DFT results

crystal, system, theory, remark, result
CoSi2(001)/Si0.5Ge0.5(001) interface with Sn substituted for Ge or Si, 1.62×10¹⁴/cm², DFT-r2SCAN, the contact is strongly strained; an idealized interface; this method failed its lab check, "site energy when replacing germanium in the interior of Si0.5Ge0.5, with the main interface site taken as zero 0.05 eV; site energy when replacing silicon in the interior of Si0.5Ge0.5, with the main interface site taken as zero 0.04 eV; energy at the Si site in the seventh atomic layer of Si0.5Ge0.5 relative to the main interface site 0.04 eV; site energy for Ge-site substitution in the third atomic plane of Si0.5Ge0.5 (referenced to the main interfacial site) 0.05 eV; site energy for Si-site substitution in the third atomic plane of Si0.5Ge0.5 (referenced to the main interfacial site) 0.05 eV; energy difference ΔE (Si site in the 2nd Si0.5Ge0.5 atomic plane minus main interfacial site) 0.03 eV"
substitutional Zn on the Si site at the GaP/Si(001) interface, 1.69×10¹⁴/cm², DFT-r2SCAN, -, "energy on the substitutional site in the interior of Si relative to the main interface site 0.85 eV; substitutional impurity energy in the seventh atomic plane of silicon, referenced to the principal interface site 0.86 eV; substitutional impurity energy in the third atomic plane of silicon, referenced to the principal interface site 0.86 eV; E(Si site, 2nd atomic layer of Si) − E(main interface site) 0.51 eV; energy with respect to the main interfacial site when replacing Si in the first atomic layer of silicon 0.00 eV"
Mo occupying the Ti site at the junction of C49 TiSi2(010) with Si(001), 1.69×10¹⁴/cm², DFT-r2SCAN, the contact is strongly strained; an idealized interface; this method failed its lab check, "ΔE (interstitial in Si bulk minus main interface site) 3.56 eV; layer-resolved impurity site energy, titanium site, atomic layer 2 of C49-TiSi2, vs. main interface site 0.00 eV; impurity energy on the titanium sublattice deep inside C49-TiSi2, measured from the main interface site 0.85 eV"
substitutional Hf on the Ti site at the TiSi(101)/Si(001) interface, 1.69×10¹⁴/cm², DFT-HSE06, an idealized interface; the same calculation in r2SCAN failed its lab check, "site energy for Ti-site substitution in the third atomic plane of TiSi (referenced to the main interfacial site) 0.00 eV; site energy when replacing titanium in the interior of TiSi, with the main interface site taken as zero 0.02 eV"